Compound; Symmetry; Case; Theory; Remark; Result
Sn2AuPd4Ca; R-3m, #166; -; r²SCAN; -; "absorption of a small sphere in water (400 to 700 nm) 23 μm²/μm³; absorption of a small sphere in water (700 to 1350 nm) 6.4 μm²/μm³"
Sb2O3; Pccn; interstitial Cu, in the growth that favours it most; r2SCAN with HSE06 band edges; -; formation energy with Fermi level in mid gap 1.31 eV
amorphous Ge5Te89Se6; -; -; r2SCAN+rVV10; "a learned potential made the glass; this method failed its lab check; its conductivities tend to be low"; "Allen-Feldman thermal conductivity at 300 K 0.139 W/(m K); thermal diffusivity at 300 K 0.124 mm²/s"
AgRbCsP; P21/m, #11; -; r2SCAN+rVV10; -; formation energy -0.4 eV per atom